First-principles data

Ta4InAlC2 (P-6m2) was studied in r2SCAN meta-GGA, where its EFG tensor eigenvalue Vzz for In equals -18.6 ×10²¹ V/m², its EFG asymmetry parameter η at the In site equals 0.00, its In quadrupolar coupling magnitude equals 347 MHz, its position of the highest-frequency peak in the indium NQR spectrum equals 57.9 MHz, its EFG tensor eigenvalue Vzz for Al equals -4.07 ×10²¹ V/m² and its EFG asymmetry parameter η at the Al site equals 0.00.